We ran DFT-r2SCAN on scheelite LuNbO4 [I41/a] and found that its volume of the conventional unit cell (24 atoms) is 285.1 Å³. We ran DFT-PBEsol on fcc titanium and found that its volume of the conventional unit cell is 66.76 Å³ and its number of atoms in the cell is 4. When La2PdNiCu intermetallic [#11] is calculated with PET-OMat-S (machine-learned potential), the volume of the conventional unit cell (10 atoms) is 218.5 Å³. We ran r2SCAN+U on the silver chromium fluoride Ag3Cr2F12 [#147] and found that its volume of the conventional unit cell is 347.6 Å³, its number of formula units Z is 1 and its volume per atom is 20.45 Å³. We ran PBEsol+D3 on Mg2AsI [#160] and found that its volume of the conventional unit cell (hexagonal axes) is 359.4 Å³, its number of atoms in the cell is 12 and its volume per atom is 29.95 Å³. We ran DFT-r2SCAN on CeGdCu2O2Te2 [#99] and found that its volume of the conventional unit cell (8 atoms) is 155.9 Å³ and its volume per atom is 19.49 Å³. When Mg2AsPSe6 [#146] is calculated with DFT (LDA), the volume of the conventional unit cell (hexagonal axes) is 687.3 Å³, the number of atoms in the cell is 30 and the volume per atom is 22.91 Å³. When WZ gallium monoarsenide is calculated with DFT-r2SCAN, the volume of the conventional unit cell (4 atoms) is 91.12 Å³ and the volume per atom is 22.78 Å³. When In2SnGeO7 [#8] is calculated with MACE-MPA-0 (machine-learned potential), the volume of the conventional unit cell is 315.3 Å³ and the number of formula units Z is 2. We ran rev-vdW-DF2 on Pd4AuSn intermetallic [#12] and found that its volume of the conventional unit cell (Z = 2) is 193.7 Å³. We ran PET-OMat-S+D3(BJ) (machine-learned potential) on the aluminum indium gallium arsenide Al3InGa2As6 [#1] and found that its volume of the conventional unit cell is 284.3 Å³, its number of formula units Z is 1 and its volume per atom is 23.69 Å³. We ran DFT-r2SCAN on La2Sc3Ga4 [P21/c] and found that its volume of the conventional unit cell (Z = 2) is 427.5 Å³ and its volume per atom is 23.75 Å³. When Tl2ZrSeS2 [P21/m] is calculated with r2SCAN+rVV10, the volume of the conventional unit cell (Z = 2) is 313.1 Å³. When the barium magnesium manganese oxide BaMgMnO4 [#107] is calculated with PET-OMat-S (machine-learned potential), the volume of the conventional unit cell (Z = 2) is 198.6 Å³. We ran MACE-MPA-0+D3(BJ) (machine-learned potential) on Ba2HfZrN4 [I-4] and found that its volume of the conventional unit cell is 302.4 Å³, its number of formula units Z is 2 and its volume per atom is 18.90 Å³. When Ni2Cu intermetallic [#141] is calculated with PET-OMat-S (machine-learned potential), the volume of the conventional unit cell is 264.9 Å³, the number of formula units Z is 8 and the volume per atom is 11.04 Å³. We ran DFT-HSE06 on LaNiRuGe2 [I-4m2] and found that its volume of the conventional unit cell is 179.0 Å³ and its number of formula units Z is 2. When the aluminum gallium hydride Al3GaH12 [#166] is calculated with SevenNet-0 (machine-learned potential), the volume of the conventional unit cell (hexagonal axes) is 566.2 Å³, the number of formula units Z is 3 and the volume per atom is 11.80 Å³. We ran DFT-PBEsol on TiRe7 intermetallic [#10] and found that its volume of the conventional unit cell is 117.2 Å³ and its number of atoms in the cell is 8. When ordered Rb0.5Na0.5InTe2 [#97] is calculated with r2SCAN+rVV10, the volume of the conventional unit cell is 539.8 Å³ and the number of atoms in the cell is 16. We ran MACE-MPA-0 (machine-learned potential) on AlW3 intermetallic [#166] and found that its volume of the conventional unit cell (hexagonal axes) is 188.4 Å³ and its number of atoms in the cell is 12. When TiIr7 intermetallic [#225] is calculated with DFT (LDA), the volume of the conventional unit cell is 442.9 Å³ and the number of atoms in the cell is 32. We ran DFT-r2SCAN on NiSi5P4 [I-4] and found that its volume of the conventional unit cell (Z = 2) is 356.6 Å³. We ran rev-vdW-DF2 on the tantalum niobium tungsten telluride TaNbW2Te8 [#187] and found that its volume of the conventional unit cell is 316.0 Å³, its number of formula units Z is 1 and its volume per atom is 26.34 Å³. When La4BiNTe [#63] is calculated with r2SCAN+rVV10, the volume of the conventional unit cell is 823.5 Å³ and the number of atoms in the cell is 28. When the hafnium copper antimonide Hf2CuSb3 [#115] is calculated with DFT-r2SCAN, the volume of the conventional unit cell is 130.3 Å³ and the number of formula units Z is 1. When GeAs2O7 [#2] is calculated with r2SCAN+rVV10, the volume of the conventional unit cell (40 atoms) is 513.6 Å³ and the volume per atom is 12.84 Å³. We ran RPBE on Ti2NbAl5 intermetallic [#123] and found that its volume of the conventional unit cell is 131.8 Å³ and its number of formula units Z is 1. We ran DFT-PBE on Ta2O5 [Pbam] and found that its volume of the conventional unit cell (14 atoms) is 249.5 Å³. When IrSn2 intermetallic [#64] is calculated with DFT-r2SCAN, the volume of the conventional unit cell is 494.4 Å³ and the number of atoms in the cell is 24. We ran DFT-r2SCAN on Th2C2As [C2/m] and found that its volume of the conventional unit cell (Z = 2) is 201.6 Å³. When the zinc vanadium oxide Zn2VO4 [#74] is calculated with r2SCAN+U, the volume of the conventional unit cell is 295.7 Å³, the number of formula units Z is 4 and the volume per atom is 10.56 Å³.